Crystal & Symmetry & Case & Theory & Surface electron affinity χ [eV] \\
\hline
strontium scandium niobium oxide (Sr$_{2}$ScNbO$_{6}$) & P2$_{1}$/c, #14 & (001) surface plane, terminated by 2 O over ScNb, from the bulk band edges & HSE06 & 2.24 \\